First-principles data

According to r2SCAN with HSE06 band edges, a Sb monovacancy in BaNbSbO6 (P-31c) has an emission linewidth at 300 K for hole capture by the -1 charge state of 0.67 eV.